DFT results

ScIn(PO4)2 in #119; DFT (r2SCAN); in-plane electron effective mass m*_ab 0.49 m₀; electron effective mass along c 0.77 m₀